Simulation summary

LiNbO3-type ZnGeO₃ by HSE => computed energy gap 3.6 eV
cubic WRh₃ in Pm3̄m, cubic by HSE => computed energy gap 0.0 eV
amorphous HfSiO4, Cl on O's site, mean over sites by HSE (remark: this method failed its lab check; a learned potential made the glass) => transition level ε(+1/0) measured from the VBM 4.94 eV, transition level ε(+1/0) measured down from the CBM 1.00 eV
monoclinic Ra₂Pb₃O₈ in C2/m, monoclinic by r²SCAN => atomic volume 18 Å3/atom
Sr2Co3 in P-3m1 by r2SCAN+rVV10 => product of resistivity and electron mean free path along the least favourable axis 113 ×10⁻¹⁶ Ω m²
orthorhombic TiWMoCo in Imm2, orthorhombic, uniaxially strained by -0.5% along [010] by HSE => computed energy gap 0.0 eV
CrB4 in Immm, neutral B vacancy, B-rich by r²SCAN => unrelaxed formation energy E_f 3.18 eV, change in net magnetic moment 0.0 μB
orthorhombic La₂GaAl₃ in Fmmm, orthorhombic by r²SCAN => electron occupation of the 5d subshell per lanthanum atom 2.1, EF-referenced center of mass of the occupied La 5d partial DOS -1.51 eV, electron occupation of the 4f subshell per lanthanum atom 0.1, EF-referenced center of mass of the occupied La 4f partial DOS -1.34 eV, electron occupation of the 4s subshell per gallium atom 1.0, EF-referenced center of mass of the occupied Ga 4s partial DOS -6.59 eV